First-principles data

ordered Mg0.5Cd0.5Te (P-4m2), (210) facet by r²SCAN -> surface energy γ 0.42 J m⁻²
Cs2Ge2Se5 (C2/c), (110) facet, top layer Cs, then Se and 2 Se by r2SCAN+rVV10 -> surface energy γ 0.25 J m⁻²
calcium dioxide (CaO2) (Pna2_1), (100) facet, slab thickness = 3.5 Å by MACE-MPA-0 (machine-learned potential) -> surface energy γ 0.91 J m⁻²
C49 hafnium disilicide (Cmcm), (021) facet by r²SCAN -> surface energy γ 1.40 J m⁻²